Crystal; Symmetry; Functional; E_hull [meV atom⁻¹]; Atomisation energy per atom [eV atom⁻¹]; D(EF) [per eV per atom]; Unrenormalised electronic heat capacity coefficient [mJ/(mol K²)]; Density [g/cm3]
Cu₅Zn₂Al₂; #12; DFT (r2SCAN); 32; 3.45; 0.20; 4.32; 7.42